Simulation summary

With r²SCAN+rVV10, we obtain for P-3m1 Co2AlSi2(01-11) on R-3 Mo3Te4(11-20) an ideal work of separation (W$_{sep}$) of 0.82 J/m², a shortest interfacial contact distance of 2.38 angstrom and a work function difference (Co$_2$AlSi$_2$ minus Mo$_3$Te$_4$) of -0.35 eV.

Calculations on the (100) surface of beta-Y$_5$Mg$_{24}$ (terminated by 2 Mg, with 2 Y beneath) with r²SCAN yield a surface formation energy of 0.97 J/m².

With r²SCAN, we obtain for Mn2Pt5Cu in I4/mmm an absorption cross section per unit volume of a small sphere in water from 400 to 700 nm of 11 μm²/μm³ and an absorption cross section per unit volume of a small sphere in water from 700 to 1350 nm of 4.9 μm²/μm³.

Calculations on Gd$_3$WO$_6$(BO$_3$) in P6$_3$ with r²SCAN yield a bulk modulus K of 134 GPa.

With r²SCAN+U, we obtain for FeRuO$_4$ in I4$_1$md (at 600 K) a κ$_{ph}$ ∥ a of 6.7 W/mK, a lattice thermal conductivity κ$_l$ in the b direction of 6.7 W/mK and a LTC along the c-axis of 7.6 W/mK.

Calculations on AlB$_2$ in P6/mmm with CHGNet 0.3.0 (machine-learned potential) yield a volume per atom of 8.5 Å^3/atom.

Measurements on LiYF4 (I41/a) find a thermal conductivity of 7.2 W/(m K) (single crystal, in the basal plane) and a thermal conductivity of 5.8 W/(m K) (single crystal, along c). With r²SCAN, we obtain for scheelite LiYF$_4$ (at 300 K) a κ$_{ph}$ ∥ a of 5.3 W/mK, a lattice thermal conductivity κ$_l$ in the b direction of 5.3 W/mK and a LTC along the c-axis of 6.6 W/mK.

With DFT-LDA, we obtain for SrYFe$_2$O$_5$ in P4/mmm an electronic DOS in a window of about ±0.2 eV centered on the Fermi energy of 0.493 states/eV per atom, a spin polarization around the Fermi energy of -32.49 % and a largest atomic spin magnetic moment of 2.846 μ_B.

With r²SCAN, we obtain for LiHfF5 in C2/c an avg. Bader vol. (Li) of 3.1 Å³, an avg. Bader vol. (Hf) of 9.8 Å³ and an avg. Bader vol. (F) of 17.9 Å³.

With r²SCAN+rVV10, we obtain for K$_2$PaSe$_3$ in C2/m (at 300 K) a 50% thermal conductivity accumulation frequency at 100 nm grain size of 42 cm-1 and a 90% thermal conductivity accumulation frequency at 100 nm grain size of 104 cm-1.

With HSE, we obtain for a random substitutional alloy of GaTe$_{1-x}$S$_x$ (x = 0.25) in P6$_3$/mmc a calculated band gap of 1.33 eV.

Calculations on SrV(PO$_4$)$_2$ in C2/m with r²SCAN+U yield an EFG tensor eigenvalue V$_{zz}$ for Sr of -7.63 ×10²¹ V/m², an EFG asymmetry (Sr) of 0.33, a magnitude of the Sr quadrupole coupling constant of 56.2 MHz, a highest Sr NQR frequency of 9.29 MHz, an EFG tensor eigenvalue V$_{zz}$ for V of -5.55 ×10²¹ V/m² and an EFG asymmetry (V) of 0.97.

Experimentally, AlSb (F-43m) has a smallest direct gap of 2.4 eV (zincblende). Calculations on AlSb with GW (G0W0@r²SCAN) yield a calculated lowest direct bandgap of 2.534 eV.

With LAK, we obtain for Mg$_3$ZnSe$_4$ in R$\bar{3}$m a hole effective mass (harmonic mean over directions) of 0.644 mₑ.

Calculations on Sr$_2$RhAu in P2$_1$/m with r²SCAN yield a g(E$_F$) of 0.29 per eV per atom.

With r²SCAN with HSE06 band edges, we obtain for an O self-interstitial (O$_\text{i}$) in Bi$_{14}$Mo$_5$O$_{36}$ in C2 (remark: further charges may be stable) a 0–0 transition energy for electron capture starting from charge state 0 of 2.25 eV, a Franck–Condon shift for electron capture at charge 0 of 1.15 eV, a PL peak position for radiative electron capture by the 0 charge state of 1.11 eV and a FWHM at 300 K of the luminescence from electron capture by a centre of charge 0 of 0.67 eV.